{"formula": "SrCdO2", "sg": "R-3m, no. 166", "xc": "r2SCAN meta-GGA", "remark": "doubtful", "hole mass (harmonic mean over directions) [m_e]": 1.024}
{"formula": "Mg4GeSe2S3", "sg": "Cm, no. 8", "xc": "DFT (PBEsol)", "hole mass (harmonic mean over directions) [m_e]": 0.184, "shear modulus (Hill average) [GPa]": 46.51, "Young's modulus (Hill average) [GPa]": 114.6, "highest zone-centre vibration of the computed cell [cm⁻¹]": 284.8, "energy of mixing from Mg4GeS5 and Mg4GeSe5 in the I4 structure [meV/atom]": 8.899, "Poisson's ratio (Hill average)": 0.232}
{"formula": "BaGaBO4", "sg": "Pnma", "xc": "TASK", "remark": "doubtful", "hole mass (harmonic mean over directions) [m_e]": 2.481}
{"formula": "A-La2O3", "case": "+1% axial strain in the [11-20] direction", "xc": "WC", "remark": "doubtful", "hole mass (harmonic mean over directions) [m_e]": 1.523}